DFT results

We ran r2SCAN + spin-orbit coupling on mobile electrons in monoclinic RhBr3 in C2/m, No. 12 (remark: The undoped crystal's own electrons and holes change the coefficient by 10 μV/K or more up to 10¹⁸ per cm³ at 900 K, and the second set's often at heavier doping and lower temperature too. Those values hang on the gap, and on giving electrons and holes the same relaxation time. r2SCAN usually makes a gap too narrow. HSE06 gives these bands a gap of 2.49 eV) and found that its thermopower at 900 K for a doping level of 1e+18 cm⁻³ is -790 μV K⁻¹, its thermopower at 900 K for a doping level of 1e+19 cm⁻³ is -624 μV K⁻¹, its thermopower at 900 K for a doping level of 1e+20 cm⁻³ is -426 μV K⁻¹ and its thermopower at 900 K for a doping level of 1e+21 cm⁻³ is -234 μV K⁻¹.